Computed values

DFT-r2SCAN run on Ag4TiSnS6 (P3) finished: magnetic moment per formula unit = 0.00 μB
DFT-r2SCAN run on Mg4RhGa3 (Pmm2) finished: net magnetic moment per formula unit = 0.00 μB
r²SCAN+rVV10 run on MnGa (P2_13) (remark: another spin order may be lower) finished: total spin moment per formula unit = 3.16 μB
DFT-r2SCAN run on Ba2Rh5B4 (Fmmm) finished: total magnetic moment = 0.00 μB per formula unit